DFT results

Compound & Space group & System & Theory & Remark & Result \\
\hline
CuGaSiSe4 & I-4 & - & r²SCAN & - & m_h* (ab plane) 1.2 m0; hole mass parallel to the c-axis 1.2 m0 \\
orthorhombic TlF3(010) covered by TiO2(100) (P4_2/mnm) & - & - & r2SCAN+rVV10 & - & separation work 1.29 J/m^2; shortest interatomic distance across the interface 2.07 Å; interface dipole potential step ΔV -0.295 eV \\
TaS3 & C2/m, No. 12 & at T = 600 K & r2SCAN+rVV10 & - & frequency at 50% cumulative lattice thermal conductivity 51 cm⁻¹; frequency at 90% cumulative lattice thermal conductivity 133 cm⁻¹ \\
V2O3F & Cmcm, No. 63 & at T = 300 K & r2SCAN+U & - & cubic anharmonicity of the forces at classical thermal amplitudes as a percentage of the harmonic term 15; percent 4-phonon contribution to τ⁻¹ of heat-carrying phonons 4; percentage contribution of tunneling to thermal conductivity 2 \\
LaPtCu & P6_3/mmc, No. 194 & - & r²SCAN & - & plasma frequency 4.17 eV; Fermi-surface rms average of v_F 4.99 ×10⁵ m/s; interconnect figure of merit ρλ 16.0 ×10⁻¹⁶ Ω m²; ω_p,min 3.97 eV; largest intraband plasma frequency 4.26 eV; ρ_0λ along the best axis 15.2 ×10⁻¹⁶ Ω m² \\
Cs2WBrF6 & C2/m, No. 12 & - & r2SCAN+U & - & E_above_hull 25 meV per atom; D_calc 4.56 g/cc \\
A15 V3Pb & Pm-3n & - & HSE06 & - & lowest optical phonon frequency at Γ (imaginary shown as negative) 63.97 cm⁻¹ \\
Fe4Co2PdNi & P4mm, No. 99 & 6 GPa & PBEsol & - & atomic volume 11.2 Å^3/atom \\
a-Ta2O5 & - & rhenium substitutional on tantalum (Re_Ta), mean value for the sites sampled & HSE06 & this method missed its lab check; a learned potential made the glass & +2 → +1 charge transition level above the valence band top, atoms fixed in the relaxed structure of charge state +2 3.60 eV; vertical defect level below E_c, charge state +2 to +1 1.28 eV; +1 → +2 charge transition level above the valence band top, atoms fixed in the relaxed structure of charge state +1 1.17 eV; vertical defect level below E_c, charge state +1 to +2 3.71 eV; +1 → 0 charge transition level above the valence band top, atoms fixed in the relaxed structure of charge state +1 4.00 eV; vertical defect level below E_c, charge state +1 to 0 0.88 eV \\
amorphous Cu70Zr18Si12 & - & - & r²SCAN & a learned potential made the glass & specific heat capacity in the harmonic approximation at 500 K 0.379 J/(g K); specific heat capacity in the harmonic approximation at 600 K 0.381 J/(g K) \\
BiCr2TiO8 & Cmmm, No. 65 & - & r2SCAN+U & - & second-order elastic constant C11 441 GPa; second-order elastic constant C12 14.7 GPa; second-order elastic constant C13 123 GPa; second-order elastic constant C22 423 GPa; second-order elastic constant C23 162 GPa; second-order elastic constant C33 414 GPa \\
Rb2Ni3PdF12 & R-3m, No. 166 & - & HSE06 & - & calculated band-gap energy 1.87 eV \\
Rb2AsBr5 & I4mm, No. 107 & - & r2SCAN+rVV10 shifted to the HSE06 gap & - & n_⊥c (λ = 589 nm) 2.16; c-axis refractive index at 589 nm 1.86 \\
Cs2RbGdF6 & P2_1/c, No. 14 & - & r²SCAN & - & E_above_hull 0.0 meV per atom; E_coh 4.67 eV atom⁻¹; D_calc 4.53 g/cc \\
MgZn2O3 & I-4m2, No. 119 & ε_biax = -1% in the (110) plane & rigid-ion Morse (force field) & - & atomic volume 11.8 Å^3/atom \\
TlLuS2 & R-3m, No. 166 & - & r²SCAN & - & atomic volume 25.1 Å^3/atom \\
MgBe2P2 & P-3m1, No. 164 & - & AK13 & - & calculated minimum direct energy gap 3.455 eV \\
P21/c Ba2TiO4(001) on Immm Li2PdO2(001) & - & - & r2SCAN+rVV10 & - & separation work 0.92 J/m^2; shortest interatomic distance across the interface 1.86 Å; interface dipole potential step ΔV -0.17 eV \\
InP5 & Pmc2_1, No. 26 & mobile electrons & HSE06+SOC & - & (S²σ/τ)_max at room temperature subject to abs(S) ≥ 100 μV/K 5.6 ×10¹⁰ W/(m K² s) \\
BaH2TeO2F4 & Pmn21 & (110) surface, ending in half a plane of H2F2 over F, from the bulk band edges & HSE06 & - & valence band maximum below the vacuum level 7.52 eV \\
Sr3Mn2ScO9 & P-3m1, No. 164 & - & r2SCAN+U & - & plasma frequency 1.64 eV; Fermi-surface rms average of v_F 2.25 ×10⁵ m/s; interconnect figure of merit ρλ 43.7 ×10⁻¹⁶ Ω m²; ω_p,min 1.42 eV; largest intraband plasma frequency 1.74 eV; ρ_0λ along the best axis 39.4 ×10⁻¹⁶ Ω m² \\
LiTb5Sn3 & P63/mcm & - & r²SCAN & - & mean imaginary part of the interband dielectric function from 800 to 2500 nm 20 \\
Mg3Ta6O11 & P-3m1, No. 164 & - & r²SCAN & - & conduction-band Fröhlich electron–phonon coupling constant 1.25; stabilisation energy of the electron polaron 95 meV; Frohlich coupling strength for holes 1.46; hole polaron stabilization energy 112 meV; ⟨ħω_LO⟩ 75 meV \\
KGaP4O12 & C2/m, No. 12 & - & r²SCAN & - & average Bader charge of K 0.91 e; average Bader charge of Ga 2.15 e; average Bader charge of P 3.88 e; average Bader charge of O -1.55 e \\